monoclinic ZrO<sub>2</sub>, Al<sub>Zr</sub>–Al<sub>Zr</sub> complex by r2SCAN -> lowest obtained energy ΔE<sub>min</sub> at 4.56 Å defect spacing and charge -2, measured from the closest-pair configuration 0.07 eV
baddeleyite-type HfO<sub>2</sub>, Sc<sub>Hf</sub>–Mg<sub>Hf</sub> complex by r2SCAN -> lowest obtained energy ΔE<sub>min</sub> at 4.54 Å defect spacing and charge -3, measured from the closest-pair configuration -0.10 eV
zinc-blende SiGe (F-43m), B on Si's site next to a vacancy of Ge, an ordered alloy by r2SCAN (remark: B_Si–v_Ge(-1) can rearrange into a lower defect) -> lowest obtained energy ΔE<sub>min</sub> at 4.6 Å defect spacing and charge -1, measured from the closest-pair configuration 0.22 eV
wurtzite AlN (P63mc), Li on Al's site next to O on N's site by r2SCAN -> lowest obtained energy ΔE<sub>min</sub> at 3.08 Å defect spacing and charge -1, measured from the closest-pair configuration 1.07 eV, lowest obtained energy ΔE<sub>min</sub> at 3.64 Å defect spacing and charge -1, measured from the closest-pair configuration 1.17 eV, lowest obtained energy ΔE<sub>min</sub> at 4.37 Å defect spacing and charge -1, measured from the closest-pair configuration 1.19 eV
3C-GaP, S<sub>P</sub>–Mg<sub>Ga</sub> complex by r2SCAN -> lowest obtained energy ΔE<sub>min</sub> at 4.52 Å defect spacing and charge 0, measured from the closest-pair configuration 0.56 eV